DFT results

Within r2SCAN meta-GGA, Ca<sub>3</sub>Mg<sub>5</sub> (Cmmm) is found to have a unscreened plasma energy of free electrons of 4.87 eV, a least unscreened plasma energy over polarisations of 4.50 eV, a lowest plasmon of 9.96 eV, a plasmonic quality −ε1/ε2 at 633 nm of 1.2, a sunlight absorbed by an opaque piece of 24 % and a daylight through a 10 nm film of 40 %. ScTe (P-6m2) was studied in r2SCAN+rVV10, where its unscreened plasma energy of free electrons equals 2.28 eV, its least unscreened plasma energy over polarisations equals 2.20 eV, its lowest plasmon equals 16.69 eV, its interband onset equals 0.44 eV, its sunlight absorbed by an opaque piece equals 64 % and its daylight through a 10 nm film equals 41 %. Within r2SCAN meta-GGA, Mg4Ag (I4/mmm) is found to have a unscreened plasma energy of free electrons of 7.16 eV, a least unscreened plasma energy over polarisations of 7.10 eV, a lowest plasmon of 10.13 eV, a plasmonic quality −ε1/ε2 at 633 nm of 1.9, a sunlight absorbed by an opaque piece of 15 % and a daylight through a 10 nm film of 20 %. Sc<sub>3</sub>Ni<sub>6</sub>Ga<sub>2</sub> (Im-3m) was studied in r2SCAN meta-GGA, where its unscreened plasma energy of free electrons equals 2.19 eV, its lowest plasmon equals 14.02 eV, its plasmonic quality −ε1/ε2 at 633 nm equals 0.52, its sunlight absorbed by an opaque piece equals 38 %, its daylight through a 10 nm film equals 21 % and its mean interband ε2 from 800 to 2500 nm equals 48. Sr2Pt3AlSi4 (P-4m2) was studied in r2SCAN meta-GGA, where its unscreened plasma energy of free electrons equals 4.94 eV, its least unscreened plasma energy over polarisations equals 3.39 eV, its lowest plasmon equals 15.97 eV, its plasmonic quality −ε1/ε2 at 633 nm equals 0.59, its sunlight absorbed by an opaque piece equals 41 % and its daylight through a 10 nm film equals 41 %. Within r2SCAN+rVV10, Tl<sub>4</sub>TeSe<sub>5</sub> (I4/m) is found to have a unscreened plasma energy of free electrons of 3.90 eV, a least unscreened plasma energy over polarisations of 2.99 eV, a lowest plasmon of 13.98 eV, a plasmonic quality −ε1/ε2 at 633 nm of 0.31, a sunlight absorbed by an opaque piece of 38 % and a daylight through a 10 nm film of 24 %. Sc4Ru2PdSn (R-3m) was studied in r2SCAN meta-GGA, where its unscreened plasma energy of free electrons equals 3.92 eV, its least unscreened plasma energy over polarisations equals 3.79 eV, its lowest plasmon equals 13.41 eV, its sunlight absorbed by an opaque piece equals 44 %, its daylight through a 10 nm film equals 34 % and its width of hyperbolic range equals 0.00 eV. Within r2SCAN meta-GGA, La<sub>2</sub>Cu<sub>2</sub>Ga (Cmmm) is found to have a unscreened plasma energy of free electrons of 3.78 eV, a least unscreened plasma energy over polarisations of 3.30 eV, a lowest plasmon of 11.15 eV, a plasmonic quality −ε1/ε2 at 633 nm of 0.22, a sunlight absorbed by an opaque piece of 37 % and a daylight through a 10 nm film of 25 %. Within r2SCAN meta-GGA, Mg<sub>2</sub>IrGe<sub>2</sub> (C2/m) is found to have a unscreened plasma energy of free electrons of 4.90 eV, a least unscreened plasma energy over polarisations of 3.61 eV, a lowest plasmon of 17.20 eV, a plasmonic quality −ε1/ε2 at 633 nm of 0.12, a sunlight absorbed by an opaque piece of 42 % and a daylight through a 10 nm film of 32 %. Within r2SCAN meta-GGA, Ca6MgZn (I4/mmm) is found to have a unscreened plasma energy of free electrons of 4.13 eV, a least unscreened plasma energy over polarisations of 4.04 eV, a lowest plasmon of 9.28 eV, a plasmonic quality −ε1/ε2 at 633 nm of 1.9, a sunlight absorbed by an opaque piece of 27 % and a daylight through a 10 nm film of 60 %. ScTi<sub>3</sub>Sn<sub>2</sub>C<sub>2</sub> (P3m1) was studied in r2SCAN meta-GGA, where its unscreened plasma energy of free electrons equals 3.94 eV, its least unscreened plasma energy over polarisations equals 2.42 eV, its lowest plasmon equals 15.60 eV, its sunlight absorbed by an opaque piece equals 47 %, its daylight through a 10 nm film equals 26 % and its width of hyperbolic range equals 0.00 eV. Within r2SCAN meta-GGA, LaY3Mg2 (P4/mmm) is found to have a unscreened plasma energy of free electrons of 3.00 eV, a least unscreened plasma energy over polarisations of 2.41 eV, a lowest plasmon of 11.27 eV, a plasmonic quality −ε1/ε2 at 633 nm of 0.20, a sunlight absorbed by an opaque piece of 39 % and a daylight through a 10 nm film of 25 %.